Computed values

* triclinic C$_{14}$H$_{14}$ClNO$_{6}$ (#2): r2SCAN+rVV10 average electron effective mass 14.00 m₀
* triclinic ordered Mg$_{0.75}$Cd$_{0.25}$In$_{1.25}$Ga$_{0.75}$S$_{4}$ (#1): DFT (r2SCAN) cell volume per atom 21.2 Å^3/atom